Simulation summary

MnAg3 in Pm-3m was studied in r2SCAN meta-GGA, where its magnetic moment equals 0.00 μB per formula unit.
Within r²SCAN+rVV10, Li2SiO3 in Cmc21 is found to have a magnetic moment of 0.00 μB per formula unit.